{"formula": "Ag2 Br6 Sn1 Sr1", "sg": "R-3, rhombohedral", "xc": "r2SCAN with spin–orbit coupling", "spin-orbit-induced spin splitting in the valence band [meV]": 0.00, "spin-splitting parameter α of the valence band [eV Å]": 0.00, "CB spin splitting [meV]": 0.00, "SOC-induced spin-splitting parameter α (conduction band) [eV Å]": 0.00}
{"formula": "Ba2 Mn1 Te3", "sg": "Pnma, orthorhombic", "xc": "r2SCAN+rVV10", "C44 [GPa]": 18.3, "C55 [GPa]": 19.0, "C66 [GPa]": 24.1}
{"formula": "Br4 F6 Ta1", "sg": "P21/c, monoclinic", "xc": "r2SCAN+rVV10", "net magnetic moment μ [μ_B/atom]": 0.1}
{"formula": "Cl2 Nb1 S2", "sg": "C2/m, monoclinic", "case": "at a temperature of 300 K", "xc": "r2SCAN+rVV10", "a-axis lattice thermal conductivity of a single 100 nm grain [W/(m·K)]": 4.8, "κL ∥ b (within one 100 nm grain) [W/(m·K)]": 7.1, "κL ∥ c (within one 100 nm grain) [W/(m·K)]": 1.2}
{"formula": "Ca1 Sn2", "sg": "P63mc, hexagonal", "xc": "r2SCAN+rVV10", "E_f [eV per atom]": -0.5}
{"formula": "Fd-3m Ca2Ta2O7(100) grown on Fm-3m NdN(100)", "xc": "r2SCAN+rVV10 with HSE06 band edges", "remark": "4f levels left out", "valence band lineup (film measured from the substrate) [eV]": -1.57, "conduction band lineup (film measured from the substrate) [eV]": 1.65}
{"formula": "VNi12AuZn2", "sg": "I4/mmm", "xc": "r²SCAN", "computed energy band gap [eV]": 0.0}
{"formula": "α-U", "xc": "r²SCAN", "uranium 6d density of states at the Fermi energy per eV per uranium atom": 0.25, "uranium 5f density of states at the Fermi energy per eV per uranium atom": 1.57}
{"formula": "Ni1 O6 Se1 Sr1", "sg": "P312, trigonal", "case": "in the unit cell of SrNiTeO6", "xc": "MACE-MPA-0+D3(BJ) (machine-learned potential)", "elastic stiffness c44 [GPa]": 25.58, "isotropic Poisson ratio (VRH)": -0.049, "polycrystalline longitudinal sound velocity [km s⁻¹]": 2.802, "transverse wave speed cT in a polycrystalline solid [km s⁻¹]": 2.027, "Debye temperature ΘD from the average sound velocity [K]": 275.0}
{"formula": "Co1 Cu2 Ni3", "sg": "P-3m1, trigonal", "xc": "r²SCAN", "modulus of the nickel nuclear quadrupole coupling e²Qq/h [MHz]": 6.72, "highest nuclear quadrupole resonance frequency of nickel [MHz]": 3.53}
{"formula": "Hf1 Ta1 Te4", "sg": "P2/m, monoclinic", "xc": "r2SCAN+rVV10", "exfoliation energy (E_exf) [meV/Å^2]": 20.4, "exfoliation energy [meV/atom]": 86, "exfoliation energy for a more favorable stacking order [meV/Å^2]": 22.6, "density of states D(EF) of the free-standing layer [per eV per atom]": 0.44, "Φ_monolayer [eV]": 4.59}
{"formula": "beta-SrNH", "case": "Na-for-Sr substitution", "xc": "r2SCAN with HSE06 band edges", "remark": "further charges may be stable", "E(+/-) - E_VBM [eV]": 0.33, "E_CBM - E(+/-) [eV]": 2.85}